According to HSE, HgMg7S6Se2 in P3m1 has a unit cell volume of 382.9 Å³ and a number of atoms in the cell of 16.
According to SevenNet-l3i5 (machine-learned potential), monoclinic B4Fe2NiPt in Pm, no. 6 has a unit cell volume (Z = 1) of 71.70 Å³.
At the r²SCAN+rVV10 level, Ti$_{2}$Cd$_{3}$ in P$\bar{3}$m1 shows a unit cell volume (Z = 1) of 96.35 Å³.
At the r²SCAN level, HoSc$_{2}$Fe$_{9}$ in R$\bar{3}$m shows a unit cell volume (hexagonal axes) of 525.6 Å³, a number of atoms in the cell of 36 and a volume per atom of 14.60 Å³.
At the r²SCAN level, Mn$_{4}$ZnGa in P3m1 shows a unit cell volume of 86.70 Å³ and a number of atoms in the cell of 6.
According to GGA-PBEsol, BaMnCu$_{2}$ in P4/mmm has a unit cell volume (Z = 1) of 76.35 Å³.
According to r²SCAN, Al$_{5}$Te$_{6}$ in C2/m has a unit cell volume of 573.4 Å³ and a number of atoms in the cell of 22.
At the SevenNet-0 (machine-learned potential) level, PrNiSi in P4/nmm shows a unit cell volume of 116.9 Å³ and a number of formula units Z of 2.
According to r²SCAN, CaAu4Zn2Ga in R-3m has a unit cell volume (hexagonal axes, Z = 3) of 448.3 Å³.
According to PET-MAD-S 1.6 (machine-learned potential), AlB2-type magnesium diboride in P6/mmm has a unit cell volume of 28.12 Å³ and a number of formula units Z of 1.
At the r²SCAN-L level, chalcopyrite TlCuSe$_{2}$ shows a unit cell volume of 419.7 Å³ and a number of atoms in the cell of 16.
At the SevenNet-l3i5 (machine-learned potential) level, Nb$_{5}$MoPt$_{4}$ in P4/mmm shows a unit cell volume of 170.9 Å³, a number of formula units Z of 1 and a volume per atom of 17.09 Å³.
According to optB88-vdW, Ba$_{2}$GaSe$_{4}$ in P2$_{1}$/c has a unit cell volume of 1726 Å³, a number of atoms in the cell of 56 and a volume per atom of 30.83 Å³.
At the GGA-PBEsol level, Ti4RuPd in P4/mmm shows a unit cell volume of 90.64 Å³ and a number of formula units Z of 1.
According to GGA-PBE, magnesium phosphide in P$\bar{3}$m1 has a unit cell volume of 101.0 Å³ and a number of formula units Z of 1.
At the r²SCAN level, pyrite-type SnO2 in Pa-3 shows a unit cell volume of 133.4 Å³ and a number of atoms in the cell of 12.